Compound; Space group; Functional; Result
MgSe2; C2/m; r2SCAN+rVV10; "field gradient Vzz (Mg) 0.57 ×10²¹ V/m²; field gradient's asymmetry (Mg) 0.41; quadrupole coupling size (Mg) 2.73 MHz; highest NQR line (Mg) 0.795 MHz; field gradient Vzz (Se) 54.7 ×10²¹ V/m²; field gradient's asymmetry (Se) 0.01"
C20H28MgNa2O26; C2/m; r2SCAN+rVV10; "field gradient Vzz (Na) 1.05 ×10²¹ V/m²; field gradient's asymmetry (Na) 0.18; quadrupole coupling size (Na) 2.64 MHz; highest NQR line (Na) 1.32 MHz; field gradient Vzz (Mg) -0.33 ×10²¹ V/m²; field gradient's asymmetry (Mg) 0.17"
LiNbP2O8; C2/m; r2SCAN; "field gradient Vzz (Li) -0.52 ×10²¹ V/m²; field gradient's asymmetry (Li) 0.00; quadrupole coupling size (Li) 0.507 MHz; highest NQR line (Li) 0.254 MHz; field gradient Vzz (Nb) 3.23 ×10²¹ V/m²; field gradient's asymmetry (Nb) 0.47"
Be2LiNa3H8; P-3m1; r2SCAN; "field gradient Vzz (Li) -0.025 ×10²¹ V/m²; field gradient's asymmetry (Li) 0.00; quadrupole coupling size (Li) 0.024 MHz; highest NQR line (Li) 0.012 MHz; field gradient Vzz (Be) -0.28 ×10²¹ V/m²; field gradient's asymmetry (Be) 0.00"
C12H9ClFNO3; P-1; r2SCAN+rVV10; "field gradient Vzz (N) -5.27 ×10²¹ V/m²; field gradient's asymmetry (N) 0.18; quadrupole coupling size (N) 2.61 MHz; highest NQR line (N) 2.07 MHz; field gradient Vzz (Cl) 36.7 ×10²¹ V/m²; field gradient's asymmetry (Cl) 0.18"
Cu(C2SO4F3)2·4H2O; P-1; r2SCAN+U+rVV10; "field gradient Vzz (Cu) -18.5 ×10²¹ V/m²; field gradient's asymmetry (Cu) 0.05; quadrupole coupling size (Cu) 98.6 MHz; highest NQR line (Cu) 49.3 MHz; field gradient Vzz (S) 11.1 ×10²¹ V/m²; field gradient's asymmetry (S) 0.08"
Y5LaTe6; C2/m; r2SCAN+rVV10; "field gradient Vzz (La) -1.24 ×10²¹ V/m²; field gradient's asymmetry (La) 0.12; quadrupole coupling size (La) 6.19 MHz; highest NQR line (La) 1.32 MHz"
HgBeSe2; Pna21; r2SCAN; "field gradient Vzz (Be) 0.049 ×10²¹ V/m²; field gradient's asymmetry (Be) 0.12; quadrupole coupling size (Be) 0.063 MHz"
GdKTeSe; R3m; r2SCAN+rVV10; "field gradient Vzz (K) -1.04 ×10²¹ V/m²; field gradient's asymmetry (K) 0.00; quadrupole coupling size (K) 1.52 MHz; highest NQR line (K) 0.759 MHz; field gradient Vzz (Gd) 2.15 ×10²¹ V/m²; field gradient's asymmetry (Gd) 0.02"
hcp europium; P63/mmc; r2SCAN; "field gradient Vzz (Eu) 1.88 ×10²¹ V/m²; field gradient's asymmetry (Eu) 0.00; quadrupole coupling size (Eu) 41.1 MHz; highest NQR line (Eu) 12.3 MHz"
Ti5Ta2Mo5; C2/m; r2SCAN; "field gradient Vzz (Ta) 6.04 ×10²¹ V/m²; field gradient's asymmetry (Ta) 0.28; quadrupole coupling size (Ta) 463 MHz; highest NQR line (Ta) 98.5 MHz"
PdRb2Se2; Immm; r2SCAN+rVV10; "field gradient Vzz (Rb) 4.37 ×10²¹ V/m²; field gradient's asymmetry (Rb) 0.45; quadrupole coupling size (Rb) 14.1 MHz; highest NQR line (Rb) 7.29 MHz; field gradient Vzz (Se) -21.4 ×10²¹ V/m²; field gradient's asymmetry (Se) 0.19"
hexagonal FeGe; P6/mmm; r2SCAN; "field gradient Vzz (Fe) -4.37 ×10²¹ V/m²; field gradient's asymmetry (Fe) 0.61"
V3CrMg2O11; P-1; r2SCAN+U; "field gradient Vzz (Cr) -2.52 ×10²¹ V/m²; field gradient's asymmetry (Cr) 0.26; quadrupole coupling size (Cr) 9.12 MHz; highest NQR line (Cr) 4.62 MHz"
CmIn; P4/mmm; r2SCAN; "field gradient Vzz (In) -15.3 ×10²¹ V/m²; field gradient's asymmetry (In) 0.00; quadrupole coupling size (In) 286 MHz; highest NQR line (In) 47.7 MHz"
BiSn3Rh4Sr2; P-4m2; r2SCAN; "field gradient Vzz (Sr) 1.51 ×10²¹ V/m²; field gradient's asymmetry (Sr) 0.78; quadrupole coupling size (Sr) 11.2 MHz; highest NQR line (Sr) 1.76 MHz; field gradient Vzz (Bi) -35.7 ×10²¹ V/m²; field gradient's asymmetry (Bi) 0.00"
Ti3TaZn; C2/m; r2SCAN; "field gradient Vzz (Ta) -10.3 ×10²¹ V/m²; field gradient's asymmetry (Ta) 0.93; quadrupole coupling size (Ta) 787 MHz; highest NQR line (Ta) 153 MHz; field gradient Vzz (Zn) -1.95 ×10²¹ V/m²; field gradient's asymmetry (Zn) 0.77"
Cu3GdPb2Sr2O8; P4/mmm; r2SCAN+U; "field gradient Vzz (Sr) -1.54 ×10²¹ V/m²; field gradient's asymmetry (Sr) 0.00; quadrupole coupling size (Sr) 11.3 MHz; highest NQR line (Sr) 1.89 MHz; field gradient Vzz (Pb) -63.3 ×10²¹ V/m²; field gradient's asymmetry (Pb) 0.00"
SnCrBeF6; P1; r2SCAN+U+rVV10; "field gradient Vzz (Be) -0.17 ×10²¹ V/m²; field gradient's asymmetry (Be) 0.67; quadrupole coupling size (Be) 0.218 MHz; highest NQR line (Be) 0.117 MHz; field gradient Vzz (Cr) -3.73 ×10²¹ V/m²; field gradient's asymmetry (Cr) 0.08"
ordered MgHf0.5Ti0.5; R3m; r2SCAN; "field gradient Vzz (Hf) 15.9 ×10²¹ V/m²; field gradient's asymmetry (Hf) 0.00; quadrupole coupling size (Hf) 1298 MHz; highest NQR line (Hf) 278 MHz; field gradient Vzz (Ti) 3.48 ×10²¹ V/m²; field gradient's asymmetry (Ti) 0.00"
chalcopyrite AgInS2; I-42d; r2SCAN; "field gradient Vzz (Ag) 2.60 ×10²¹ V/m²; field gradient's asymmetry (Ag) 0.00; field gradient Vzz (In) -0.58 ×10²¹ V/m²; field gradient's asymmetry (In) 0.00; quadrupole coupling size (In) 10.8 MHz; highest NQR line (In) 1.79 MHz"
In2Be2HgCl6; P-1; r2SCAN+rVV10; "field gradient Vzz (Be) 0.25 ×10²¹ V/m²; field gradient's asymmetry (Be) 0.70; quadrupole coupling size (Be) 0.318 MHz; highest NQR line (Be) 0.172 MHz; field gradient's asymmetry (In) 0.99"
C6H4Au2Cl6N2S2; C2/c; r2SCAN+rVV10; "field gradient Vzz (N) 2.14 ×10²¹ V/m²; field gradient's asymmetry (N) 0.81; quadrupole coupling size (N) 1.06 MHz; highest NQR line (N) 1.01 MHz; field gradient Vzz (S) 15.6 ×10²¹ V/m²; field gradient's asymmetry (S) 0.21"
AlGaSr; P4/nmm; r2SCAN; "field gradient Vzz (Sr) 1.31 ×10²¹ V/m²; field gradient's asymmetry (Sr) 0.00; quadrupole coupling size (Sr) 9.63 MHz; highest NQR line (Sr) 1.60 MHz; field gradient Vzz (Ga) -0.23 ×10²¹ V/m²; field gradient's asymmetry (Ga) 0.00"
CsAgLaBr6; C2; r2SCAN+rVV10; "field gradient Vzz (Cs) -4.10 ×10²¹ V/m²; field gradient's asymmetry (Cs) 0.12; quadrupole coupling size (Cs) 0.340 MHz; highest NQR line (Cs) 0.073 MHz; field gradient Vzz (Ag) -2.80 ×10²¹ V/m²; field gradient's asymmetry (Ag) 0.09"
Mn2Ba2OSe2F2; I4/mmm; r2SCAN; "field gradient Vzz (Se) 0.43 ×10²¹ V/m²; field gradient's asymmetry (Se) 0.00; field gradient Vzz (F) 0.93 ×10²¹ V/m²; field gradient's asymmetry (F) 0.00"
Pu3YLi4S8; R-3m; r2SCAN; "field gradient Vzz (Y) 1.13 ×10²¹ V/m²; field gradient's asymmetry (Y) 0.00"
Zn3PdCa; Cmcm; r2SCAN; "field gradient Vzz (Ca) -2.52 ×10²¹ V/m²; field gradient's asymmetry (Ca) 0.16; quadrupole coupling size (Ca) 2.48 MHz; highest NQR line (Ca) 0.530 MHz; field gradient Vzz (Pd) -9.75 ×10²¹ V/m²; field gradient's asymmetry (Pd) 0.41"
C22H27Cl2NSn; C2; r2SCAN+rVV10; "field gradient Vzz (Cl) 10.1 ×10²¹ V/m²; field gradient's asymmetry (Cl) 0.13; quadrupole coupling size (Cl) 19.9 MHz; highest NQR line (Cl) 9.99 MHz"
Ti4ZnSnC2; P-6m2; r2SCAN; "field gradient Vzz (Zn) -10.5 ×10²¹ V/m²; field gradient's asymmetry (Zn) 0.00; quadrupole coupling size (Zn) 31.1 MHz; highest NQR line (Zn) 9.33 MHz; field gradient Vzz (Sn) -29.8 ×10²¹ V/m²; field gradient's asymmetry (Sn) 0.00"
YAgRb2Cl6; P21/c; r2SCAN+rVV10; "field gradient Vzz (Rb) 1.56 ×10²¹ V/m²; field gradient's asymmetry (Rb) 0.63; quadrupole coupling size (Rb) 5.03 MHz; highest NQR line (Rb) 2.68 MHz; field gradient Vzz (Ag) -0.69 ×10²¹ V/m²; field gradient's asymmetry (Ag) 0.31"
BiNdO4; P2/c; r2SCAN; "field gradient Vzz (Bi) -20.9 ×10²¹ V/m²; field gradient's asymmetry (Bi) 0.17; quadrupole coupling size (Bi) 213 MHz; highest NQR line (Bi) 35.5 MHz"